Computed values

Calculations on Rh3IrAl4 in P4/mmm, #123 with TM yield a density of states within about 0.2 eV of the Fermi level of 0.277 states/eV per atom. Calculations on Ta7Mo in Cmmm, #65 (-2.4% biaxial strain in the (010) plane) with HSE06 yield a density of states within about 0.2 eV of the Fermi level of 0.949 states/eV per atom, an energy relative to the unstrained cell of 19.45 meV/atom and a mean in-plane stress, positive in tension of -7.654 GPa. Calculations on the (101) surface of YNi2Cu4 in I4/mmm (11.3 Å film) with mBEEF yield a density of states within about 0.2 eV of the Fermi level of 0.543 states/eV per atom. Calculations on eta2-AlCu in C2/m with SG4 yield a density of states within about 0.2 eV of the Fermi level of 0.209 states/eV per atom. With revTPSS, we obtain for Pb2TiBiSe6 in R-3, #148 a density of states within about 0.2 eV of the Fermi level of 0.528 states/eV per atom. With HSE06, we obtain for ZrTi4Fe5 in P4/mmm, #123 a density of states within about 0.2 eV of the Fermi level of 0.143 states/eV per atom. With HISS, we obtain for K2TaAlO6 in Fm-3m (-4.5% uniaxial strain along [001], other dimensions held) a density of states within about 0.2 eV of the Fermi level of 0.420 states/eV per atom, an energy relative to the unstrained cell of 27.18 meV/atom and a uniaxial stress, positive in tension of -18.32 GPa. With PBEsol, we obtain for Ta2C in P-31m a density of states within about 0.2 eV of the Fermi level of 0.355 states/eV per atom. With r2SCAN+rVV10, we obtain for D022 Pd3In a density of states within about 0.2 eV of the Fermi level of 0.385 states/eV per atom and a mean Fermi velocity of 6.813 10⁵ m/s. Calculations on TaPt6Sn in P4/mmm, #123 with LDA+SOC yield a density of states within about 0.2 eV of the Fermi level of 0.569 states/eV per atom. With r2SCAN+SOC, we obtain for Mo2Ru4RhAl in R-3m, #166 a density of states within about 0.2 eV of the Fermi level of 0.491 states/eV per atom. Calculations on La4Pd5In in P4/mmm, #123 with PBEsol yield a density of states within about 0.2 eV of the Fermi level of 0.766 states/eV per atom. Calculations on Ru2AlB2 in Cmmm, #65 with r2SCAN yield a density of states within about 0.2 eV of the Fermi level of 0.312 states/eV per atom. With r2SCAN-L, we obtain for MgRuSn in Pmmm, #47 (on the lattice of MgRuGa) a density of states within about 0.2 eV of the Fermi level of 0.388 states/eV per atom and a mean Fermi velocity of 7.598 10⁵ m/s. Calculations on TaNbVN3 in P3m1, #156 with HSE06 yield a density of states within about 0.2 eV of the Fermi level of 0.028 states/eV per atom. With r2SCAN+SOC, we obtain for HfPdGa in P-62m, #189 (remark: doubtful) a density of states within about 0.2 eV of the Fermi level of 0.302 states/eV per atom. Calculations on Nb2VRh in P4/mmm with optB88-vdW yield a density of states within about 0.2 eV of the Fermi level of 0.880 states/eV per atom and a mean Fermi velocity of 2.808 10⁵ m/s. Calculations on La3Bi2S (11-20) in P-3m1, #164 (6.7 Å film) with PBEsol yield a density of states within about 0.2 eV of the Fermi level of 0.529 states/eV per atom. Calculations on AuSnBi in F-43m, #216 with rSCAN (remark: doubtful) yield a density of states within about 0.2 eV of the Fermi level of 0.376 states/eV per atom. With GAM, we obtain for PtNiAl2 in Fm-3m, #225 a density of states within about 0.2 eV of the Fermi level of 0.404 states/eV per atom, a mean Fermi velocity of 7.711 10⁵ m/s, a shear modulus (Hill average) of 62.94 GPa, a Young's modulus (Hill average) of 167.6 GPa, an elastic constant C11 of 196.3 GPa and an elastic constant C12 of 149.7 GPa. With PBEsol, we obtain for YCuGe in P63mc (on the lattice of YAuGe) a density of states within about 0.2 eV of the Fermi level of 0.168 states/eV per atom. Calculations on La3In2Ga in P-3m1, #164 (+1.5% uniaxial strain along [11-20]) with HSE06 yield a density of states within about 0.2 eV of the Fermi level of 0.344 states/eV per atom, an energy relative to the unstrained cell of 1.446 meV/atom and a uniaxial stress, positive in tension of 1.003 GPa. With r2SCAN, we obtain for ScTaC2 in R-3m, #166 (on the lattice of YTaC2) a density of states within about 0.2 eV of the Fermi level of 0.132 states/eV per atom, a Drude plasma energy (mean over directions) of 3.535 eV, a Drude plasma energy (in the basal plane) of 3.655 eV, a Drude plasma energy (along c) of 3.281 eV, a resistivity times mean free path, ρλ (mean over directions) of 27.96 10⁻¹⁶ Ω m² and a resistivity times mean free path, ρλ (in the basal plane) of 26.24 10⁻¹⁶ Ω m². Calculations on the (110) surface of W3Cr2 in P4/mmm (4.3 Å film) with HSE06 yield a density of states within about 0.2 eV of the Fermi level of 0.723 states/eV per atom.